According to HSE06, Hf2NbN3 (space group Immm) has a conventional cell volume of 135.0 Å³ and a number of atoms in the cell of 12.
According to PBEsol+D3, GaAlPAs (space group R3m) has a unit-cell volume (hexagonal axes, 12 atoms) of 257.1 Å³ and a volume per atom of 21.43 Å³.
At the PET-OMat-S (machine-learned potential) level, Ga5PAs4 (space group R3m) shows a volume of the conventional unit cell (hexagonal axes) of 696.3 Å³ and a number of formula units Z of 3.
According to PET-OMat-S (machine-learned potential), 3C-SiC has a cell volume V (8 atoms) of 83.80 Å³.
At the SevenNet-l3i5 (machine-learned potential) level, Sc2CoAlO6 (space group R3) shows a cell volume (hexagonal axes) of 318.2 Å³ and a number of formula units Z of 3.
According to OFR2, La2Ni2Zn (space group C2/m) has a cell volume V of 197.3 Å³ and a number of atoms in the cell of 10.
At the SevenNet-0 (machine-learned potential) level, Cu2GeS2Se (space group Imm2) shows a conventional cell volume (12 atoms) of 238.9 Å³.
According to GGA-PBE, HfTa5C6 (space group P-3m1) has a cell volume (Z = 1) of 136.8 Å³.